Formula, Symmetry, Method, Result
Si2CGe, P3m1, GGA-PBE, unit-cell volume (4 atoms) 61.86 Å³
BaSrAg2Ga6, Amm2, HSE, unit-cell volume 450.5 Å³; number of formula units Z 2